First-principles data

Q: What does r2SCAN+rVV10 give for C6H8N4S (C2/c)?
A: The unit-cell volume is 1418 Å³, the number of formula units Z is 8 and the volume per atom is 9.330 Å³.